Task: estimate the r²SCAN result for ZrCuGeP (space group #129).
Answer: average interband ε₂ between 800 and 2500 nm 31

Q: What does r²SCAN give for YPd₅Ga₂ (space group #139)?
A: The ε′(633 nm) is 5.0 and the imaginary part of the dielectric constant at a wavelength of 633 nm is 18.

Task: estimate the GGA-PBEsol result for YFe₂C₂ (space group #139).
Answer: bulk modulus 178 GPa

Q: What does r²SCAN give for Zr₂MnSi₂ (space group #12)?
A: The worst-axis ρ0λ is 60.5 ×10⁻¹⁶ Ω m².

Task: estimate the vdW-DF-cx result for ordered Ba₂Si₀.₅Ge₀.₅Te₂Se₂ (space group #6) (remark: doubtful: it includes the strain energy of another functional's geometry).
Answer: formation enthalpy -1.2 eV atom⁻¹

Task: estimate the r2SCAN with HSE06 band edges result for an oxygen monovacancy in LaOS (space group #64) (in the growth limit that most favours this defect).
Answer: formation energy at the VBM for charge state +2 1.63 eV, formation energy at the VBM for charge state +1 2.50 eV and formation energy at the VBM for charge state 0 2.17 eV

Q: What does LDA give for Hf₂Ga₂C (space group #166)?
A: The density of states within about 0.2 eV of the Fermi energy is 0.444 states/eV per atom.

Task: estimate the r²SCAN result for Na₂SbB₃O₈ (space group #14).
Answer: E_hull 1 meV per atom, cohesive energy 5.57 eV atom⁻¹, ρ_calc 3.53 g cm⁻³ and formation energy with SOC -2.282 eV atom⁻¹

Q: What does HSE give for PbTiAs₂O₈ (space group #12) (constrained to the BaTiAs₂O₈ lattice)?
A: The photon energy at which the absorption coefficient reaches 10 μm⁻¹ is 4.802 eV, the power reflection coefficient at 589 nm is 9.891 %, the optical constant n at 589 nm is 1.918, the k (589 nm) is 0.000, the optical constant n at 193 nm is 2.075 and the k (193 nm) is 0.744.

Q: What does HSE give for ordered Si₀.₅Ge₀.₄Sn₀.₁ (space group #44) (under 2 GPa pressure)?
A: The calculated direct band gap is 0.626 eV.

Task: estimate the r2SCAN+U result for a neutral Fe vacancy in α-Fe2O3 (space group R-3c) (Fe-rich).
Answer: ΔEf 7.2 eV

Q: What does HSE06+BSE give for CsK2AsO4 (space group I-42m) (-1% uniaxial strain along [110])?
A: The binding energy of the first direct exciton is 1.195 eV and the n(589 nm) with excitonic effects is 1.725.

Task: estimate the OFR2 result for RhAsTe (space group #198).
Answer: calculated energy band gap 0.6 eV

Task: estimate the HSE result for Li2TaVS4 (space group P-6m2).
Answer: calculated energy band gap 0.2 eV

Task: estimate the r2SCAN50 result for zinc hexafluorotitanate (space group #225).
Answer: calculated energy band gap 10.9 eV

Q: What does r²SCAN give for Ca2AlRuO6 (space group C2/m)?
A: The largest local spin moment inside an integration sphere is 1.51 μB.